According to r2SCAN, La₂Ti₃O₉ in I23 has an E above hull of 103 meV/atom, a cohesive energy of 6.87 eV per atom and a density of 5.03 g/cm3. According to r2SCAN, brannerite-type magnesium metavanadate has an E above hull of 13 meV/atom, a cohesive energy of 5.78 eV per atom and a density of 3.65 g/cm3. According to r2SCAN, K₄ScPu₃O₁₂ in Im3̄m has an E above hull of 46 meV/atom, a cohesive energy of 5.29 eV per atom, a density of 6.33 g/cm3 and a SOC-corrected formation energy of -2.800 eV per atom. At the r2SCAN+rVV10 level, C₁₁H₁₉N₄O₄P in P1̄ shows an E above hull of 145 meV/atom, a cohesive energy of 4.60 eV per atom and a density of 1.51 g/cm3. According to r2SCAN+U+rVV10, NaScCrCl6 in C2/c has an E above hull of 4 meV/atom and a density of 2.58 g/cm3. Measurements on MnSc2S4 (Fd-3m) find a density of 3.03 g/cm³ (spinel). According to r2SCAN, thiospinel MnSc₂S₄ has an E above hull of 0.0 meV/atom, a cohesive energy of 5.20 eV per atom and a density of 3.04 g/cm3. At the r2SCAN+rVV10 level, K5CaTaP4 in Cc shows an E above hull of 0.0 meV/atom, a cohesive energy of 3.43 eV per atom, a density of 2.75 g/cm3 and a SOC-corrected formation energy of -0.762 eV per atom. At the r2SCAN+U+rVV10 level, TlFeI3 in Pnma shows an E above hull of 0.0 meV/atom, a density of 6.31 g/cm3 and a SOC-corrected formation energy of -0.510 eV per atom. According to r2SCAN, Na₂Mg₂FeH₈ in Pbam has an E above hull of 0.0 meV/atom, a cohesive energy of 2.54 eV per atom and a density of 2.08 g/cm3. According to r2SCAN, K₅SiO₄(OH) in C2/m has an E above hull of 0.0 meV/atom, a cohesive energy of 4.15 eV per atom and a density of 2.55 g/cm3. According to r2SCAN+rVV10, Fr₂TeCl₄ in I4/mmm has an E above hull of 67 meV/atom, a density of 4.32 g/cm3 and a SOC-corrected formation energy of -1.601 eV per atom. According to r2SCAN+U, NiGeF4 in Pmn21 has an E above hull of 173 meV/atom and a density of 3.78 g/cm3. In the lab, Nd4Si3S12 (R3c) shows a density of 4.25 g/cm³ (rhombohedral). At the r2SCAN level, Nd₄Si₃S₁₂ in R3c (remark: 4f levels left out) shows an E above hull of 15 meV/atom and a density of 4.09 g/cm3. According to r2SCAN+rVV10, C₁₀H₁₆Cl₄Se in C2/c has an E above hull of 85 meV/atom, a cohesive energy of 4.15 eV per atom and a density of 1.85 g/cm3. At the r2SCAN+rVV10 level, C₁₂H₁₄CaN₈ in P2₁/c shows an E above hull of 163 meV/atom, a cohesive energy of 4.89 eV per atom and a density of 1.47 g/cm3. At the r2SCAN+U level, Tl₂NpF₆ in P4₂/mnm shows an E above hull of 51 meV/atom and a density of 6.08 g/cm3. At the r2SCAN level, Er(SO4)(OH) in P21/c (remark: 4f levels left out) shows an E above hull of 0.0 meV/atom and a density of 5.40 g/cm3. According to r2SCAN+rVV10, C₂H₆N₄O₄PRb in Fdd2 has an E above hull of 21 meV/atom, a cohesive energy of 4.58 eV per atom and a density of 2.41 g/cm3. At the r2SCAN+U level, MnNpBr5 in C2/c shows an E above hull of 96 meV/atom and a density of 4.23 g/cm3. According to r2SCAN+rVV10, C₁₆H₂₂Br₆F₂N₂Sn in P1̄ has an E above hull of 133 meV/atom, a cohesive energy of 4.36 eV per atom, a density of 2.45 g/cm3 and a SOC-corrected formation energy of -0.313 eV per atom. In experiments on Ga2S3 (Cc), the cohesive energy is 3.92 eV per atom (heats of formation). In experiments on Ga2S3 (α, monoclinic, Cc), the density is 3.74 g/cm³. According to r2SCAN+rVV10, digallium trisulfide in Cm has an E above hull of 21 meV/atom, a cohesive energy of 3.85 eV per atom and a density of 3.34 g/cm3. Measurements on YF3 (Pnma) find a cohesive energy of 6.14 eV per atom (heats of formation) and a density of 5.069 g/cm³. According to r2SCAN, yttrium(III) fluoride in Pm3̄m has an E above hull of 111 meV/atom, a cohesive energy of 6.06 eV per atom and a density of 2.94 g/cm3. According to r2SCAN+U, CaBi₂NiO₆ in P2₁/c has an E above hull of 106 meV/atom, a density of 7.83 g/cm3 and a SOC-corrected formation energy of -1.470 eV per atom. Experimentally, Cu2SiTe3 (phase not stated) has a density of 5.47 g/cm³. According to r2SCAN+rVV10, Cu₂SiTe₃ in Cc has an E above hull of 21 meV/atom, a cohesive energy of 3.52 eV per atom, a density of 5.82 g/cm3 and a SOC-corrected formation energy of -0.082 eV per atom. At the r2SCAN level, KNa₂RhF₆ in P2₁/c shows an E above hull of 43 meV/atom, a cohesive energy of 3.94 eV per atom and a density of 3.49 g/cm3. According to r2SCAN+rVV10, C₂₀H₂₆CuN₄O₈ in P1̄ has an E above hull of 241 meV/atom, a cohesive energy of 4.71 eV per atom and a density of 1.62 g/cm3. According to r2SCAN, Sc₁₁Sb₃O₂₄ in P1 has an E above hull of 0.0 meV/atom, a cohesive energy of 6.41 eV per atom, a density of 4.77 g/cm3 and a SOC-corrected formation energy of -3.246 eV per atom. At the r2SCAN+U level, ZnMnTi(PO4)3 in Cc shows an E above hull of 31 meV/atom and a density of 3.47 g/cm3. According to r2SCAN, Rb₂PbSi₃O₉ in P6₃/m has an E above hull of 0.0 meV/atom, a cohesive energy of 5.41 eV per atom, a density of 4.51 g/cm3 and a SOC-corrected formation energy of -2.462 eV per atom. According to r2SCAN+U+rVV10, Cs₂GaTiBr₆ in Immm has an E above hull of 54 meV/atom and a density of 4.25 g/cm3. According to r2SCAN, FrNp₃O₉ in P2/m has an E above hull of 7 meV/atom, a density of 7.69 g/cm3 and a SOC-corrected formation energy of -3.058 eV per atom. At the r2SCAN+rVV10 level, TiBrCl₃ in Pmn2₁ shows an E above hull of 13 meV/atom, a cohesive energy of 3.81 eV per atom and a density of 2.57 g/cm3.